{"compound": "rhombohedral zinc silicon nitride", "space_group": "R3m", "method": "revPBE+D3(BJ)", "effective mass of electrons [m₀]": 0.24}